Computed values

According to r²SCAN+D4, mercuric bromoiodide [P4$_2$mc, #105] has a net moment per formula unit of 0.00 μB.

At the r²SCAN level, Fe$_4$BP [Pmc2$_1$, #26] shows a net moment per formula unit of 8.25 μB.

According to r²SCAN+D3, bismuth tellurium bromide [P3m1, #156] has a net moment per formula unit of 0.00 μB.

At the HSE06 level, wurtzite zinc monoselenide shows a net moment per formula unit of 0.00 μB.

At the r²SCAN level, SnCuPd$_2$ [Pmma, #51] shows a net moment per formula unit of 0.00 μB.

According to r²SCAN, C14 Ru$_2$Gd has a net moment per formula unit of 6.2 μB.

According to r²SCAN+U+rVV10, cupric metaphosphate [C2/c, #15] has a net moment per formula unit of 0.00 μB.

According to GGA-PBEsol, Ag$_3$Co$_3$Fe$_2$ [P4mm, #99] (remark: another spin order may be lower) has a net moment per formula unit of 10.29 μB.

At the LDA level, Al$_4$Ni$_2$CoTa [P4/mmm, #123] (remark: another spin order may be lower) shows a net moment per formula unit of 0.57 μB.

At the r²SCAN+rVV10 level, Cs2BaPbCl6 [P21/c] shows a net moment per formula unit of 0.00 μB.

At the HSEsol level, VBiAs$_2$Cl$_2$ [Pm, #6] (remark: another spin order may be lower) shows a net moment per formula unit of 2.00 μB.

According to r²SCAN+D4, AsSeS [P21/c] has a net moment per formula unit of 0.00 μB.